formula, space group, method, result
AuCuSb2, P-3m1, PET-OMat-S (machine-learned potential), unit cell volume (4 atoms) 88.30 Å³
PbFBr, P4/nmm, GGA-PBEsol, unit cell volume 129.5 Å³; number of atoms in the cell 6